Compound, Symmetry, Case, experiment, Theory, Result
Ba3Te2Se, P-3m1, -, -, r²SCAN + spin-orbit coupling, "S (undoped, 900 K) -495 μV/K"
La2WO6, P2_12_12_1, -, -, r²SCAN, specific heat cv at 298 K 0.318 kJ/(kg K)
BaAuS6, P-1, -, -, r²SCAN+rVV10 shifted to the HSE06 gap, "refractive index (589 nm, 34° from c) 3.21; index of refraction at 37° to the b-axis for a wavelength of 589 nm 2.55; principal refractive index at 589 nm (51° from a) 2.69"
SrSiP2, I-42d, holes, -, r²SCAN + spin-orbit coupling, thermopower at 600 K for a doping level of 1e+18 cm⁻³ 491 μV/K; thermopower at 600 K for a doping level of 1e+19 cm⁻³ 296 μV/K; thermopower at 600 K for a doping level of 1e+20 cm⁻³ 125 μV/K; thermopower at 600 K for a doping level of 1e+21 cm⁻³ 51 μV/K
TiCuGeAs, P4/nmm, -, -, r²SCAN, modulus of the copper nuclear quadrupole coupling e²Qq/h 10.6 MHz; highest nuclear quadrupole resonance frequency of copper 5.29 MHz; germanium electric field gradient (Vzz) -10.8 ×10²¹ V/m²; asymmetry parameter of the electric field gradient at Ge 0.00; modulus of the germanium nuclear quadrupole coupling e²Qq/h 51.4 MHz; highest nuclear quadrupole resonance frequency of germanium 8.57 MHz
HfZr3In2C2, P3m1, -, -, r²SCAN, single-crystal elastic constant C11 271 GPa; single-crystal elastic constant C12 66.0 GPa; single-crystal elastic constant C13 62.8 GPa; single-crystal elastic constant C33 240 GPa; single-crystal elastic constant C44 81.9 GPa; single-crystal elastic constant C14 0.7 GPa
HgGeTe, P3m1, at 300 K, -, r²SCAN+rVV10, median free path ℓ of the phonons that carry heat 4.7 nm; thermal-conductivity-weighted median phonon group velocity 1.3 km s⁻¹; median phonon lifetime (heat-carrying modes) 4.5 ps
rubidium dibromoiodate, R-3m, -, -, GGA-PBEsol, c44 0.03 GPa
B2 VRu, Pm-3m, -, -, r²SCAN, ΔHf -0.3 eV per atom
8H-carborundum, -, under an applied pressure of 2.5 GPa, "SiC (4H, P63mc) at ambient pressure: thermal conductivity 345 W/(m K) (single crystal, along c, 300 K, semi-insulating); SiC (6H, P63mc) at ambient pressure: thermal conductivity 490 W/(m K) (single crystal, in the basal plane, 300 K, high purity); SiC (α, P63mc) at ambient pressure: thermal conductivity 490 W/(m K) (300 K)", GGA-PBEsol, softest optical mode frequency at q = 0 (negative if unstable) 109.8 cm-1; direction-averaged lattice contribution to the thermal conductivity at room temperature 367.7 W/(m·K); phonon thermal conductivity perpendicular to the c-axis at room temperature 414.4 W/(m·K); κL along the c axis at room temperature 274.3 W/(m·K); mean κ_lat of the monoisotopic crystal at room temperature 418.6 W/(m·K)
Ga3SbNAs3, Pmm2, -, -, r²SCAN+SOC, ΔHf 0.0 eV per atom
Ba8IrAu2Zn, P2/m, -, -, r²SCAN, net magnetic moment μ 0.0 μ_B/atom